r²SCAN gives Ru3Sn4Sb3 (321) [Im-3m, #229] a surface energy of 1.07 J/m².

r²SCAN gives La3Mn2C6 [P63/m] a volume of 15.1 Å³ per atom.